Task: estimate the r²SCAN+rVV10 result for Mo0.25W0.75Te2 on SnS.
Answer: Eb 19.58 meV Å⁻², interlayer distance d 3.572 Å and interface dipole Δ -0.044 eV

Task: estimate the r2SCAN result for a LiMg2Tl(100) slab (Fm-3m) (outermost layer 2 Mg, subsurface LiTl).
Answer: work function Φ 3.52 eV

Task: estimate the r²SCAN shifted to the HSE06 gap result for Y4N2S3 (C2/c).
Answer: computed energy difference ΔE (absorption onset minus band gap) 0.39 eV, photon energy hν at the 10 per micron onset of direct absorption 3.60 eV, direct optical absorption coefficient α at λ = 589 nm 0.00 per μm and ideal solar conversion efficiency of a 0.5 micron thick PV cell without phonon-assisted absorption 5.6 %

Q: What does r2SCAN give for Ca8P5Br (I-4)?
A: The DOS effective mass md* of the conduction band is 5.2 m_0, the 300 K effective density of conduction-band states NC is 3e+20 cm⁻³, the energy separation to the next conduction band is 0.01 eV, the hole eff. mass is 0.79 m_0, the valence band DOS mass is 1.2 m_0 and the Nv at 300 K is 3.5e+19 cm⁻³.

Q: What does r2SCAN give for Hf2TiN3 (I4/mmm)?
A: The ΔEf is -1.90 eV atom⁻¹.

Task: estimate the r2SCAN result for Y2Ag3 (I4/mmm).
Answer: wavelength of the dip in reflectivity 440 nm and reflectance at the dip 40 %

Task: estimate the r2SCAN result for LiIn(SeO4)2 (C2/m).
Answer: energy above the hull (EAH) 5 meV per atom, crystal binding energy relative to isolated atoms 3.83 eV atom⁻¹ and volumetric mass density 4.37 g cm⁻³

Task: estimate the r2SCAN result for Ba2ScInO6 (Fm-3m).
Answer: d ln μ/d ln V of the magnetic moment μ 0.25 and B 120 GPa